Computed values

1. TlGeI3 [Pnma, #62], Mg on the Tl site, 1 in 8: MACE-MPA-0 (machine-learned potential) substitution energy -0.65 eV
2. CaRuRhAs2 [I-4m2, #119]: r2SCAN elastic modulus c11 199 GPa, elastic modulus c12 91.4 GPa, elastic modulus c13 55.6 GPa, elastic modulus c33 61.5 GPa, elastic modulus c44 14.3 GPa, elastic modulus c66 94.9 GPa
3. hexagonal Fe3Ge: r2SCAN 400–700 nm absorption cross section per volume of a sphere in water in the small-particle limit 15 μm²/μm³, 700–1350 nm absorption cross section per volume of a sphere in water in the small-particle limit 6.0 μm²/μm³
4. chalcopyrite ZnSiP2: DD-r2SCANH computed largest spacing between adjacent energy levels near the Fermi level 2.013 eV, computed occupied-unoccupied gap 2.013 eV; vs measured: band gap = 2.07 eV (chalcopyrite, 298 K, pseudodirect, possibly indirect)
5. Fd-3m Si(110) on P3121 GeO2(10-10): r2SCAN+rVV10 with HSE06 band edges valence-band edge of Si above that of GeO2 3.58 eV, conduction-band edge of Si above that of GeO2 -0.732 eV
6. NbO2 (100)/cubic C (110) heterojunction: r2SCAN+rVV10 with HSE06 band edges valence-band edge of NbO2 above that of C -0.84 eV, conduction-band edge of NbO2 above that of C -4.63 eV
7. AlTa2O6 [P4_2/mnm, #136]: PBEsol average volume per atom 10.7 Å³ per atom
8. La4Au2N [I4/mmm]: r2SCAN bare plasma frequency ωpl 3.00 eV, r.m.s. Fermi speed 3.56 ×10⁵ m/s, electrical resistivity times electron MFP 21.7 ×10⁻¹⁶ Ω m², plasma frequency along the direction where it is lowest 1.43 eV, ωp,max 3.53 eV, electrical resistivity times electron mean free path (ρ·λ) for transport along the best axis 16.0 ×10⁻¹⁶ Ω m²